DFT results

Formula, Space group, Method, Remark, Result
FeIr2Zn, "P4/mmm, #123", MACE-MPA-0 (machine-learned potential), not the ground state, unit cell volume 55.65 Å³; number of formula units Z 1; volume per atom 13.91 Å³
Cu6GeSn, "Pmm2, #25", r2SCAN, -, unit cell volume (8 atoms) 105.8 Å³; volume per atom 13.22 Å³
InN6Sc3Y2, "Cm, #8", PBEsol, -, unit cell volume 299.4 Å³; number of atoms in the cell 24
N2Sc3Sn2Ti, "P3m1, #156", SevenNet-l3i5 (machine-learned potential), -, unit cell volume (Z = 1) 132.9 Å³
AlBiCa2O6, "R3, #146", PBEsol, -, unit cell volume (hexagonal axes) 357.5 Å³; number of formula units Z 3
HfO6Pb2Ti, "P4mm, #99", r2SCAN, -, unit cell volume 134.5 Å³; number of atoms in the cell 10
Ag2Mg, "Fd-3m, #227", vdW-DF, -, unit cell volume (Z = 8) 502.7 Å³; volume per atom 20.95 Å³
rhombohedral antimony, -, AM05, -, unit cell volume (hexagonal axes) 184.6 Å³; number of atoms in the cell 6
GeHfO8Sn2, "Pm, #6", SevenNet-l3i5 (machine-learned potential), -, unit cell volume (12 atoms) 161.3 Å³
Ba2Y2S5, C2/m, r2SCAN, -, unit cell volume 1081 Å³; number of formula units Z 4; volume per atom 30.02 Å³
CSi3Sn2, "P3m1, #156", PBEsol, -, unit cell volume 125.5 Å³; number of formula units Z 1
Nb5Mo4Pd, P4/mmm, r2SCAN, -, unit cell volume (Z = 1) 167.2 Å³
CuF2Ni, "R-3m, #166", r2SCAN+U+rVV10, -, unit cell volume (hexagonal axes) 166.1 Å³; number of formula units Z 3; volume per atom 13.84 Å³
lithium disulfide, "P63/mmc, #194", MS1, -, unit cell volume (8 atoms) 130.8 Å³
GeIn4Sb2Se, "I-42m, #121", PBEsol, -, unit cell volume (16 atoms) 511.4 Å³
Nb3Se6Tl2, "R32, #155", r2SCAN, -, unit cell volume (hexagonal axes) 812.8 Å³; number of atoms in the cell 33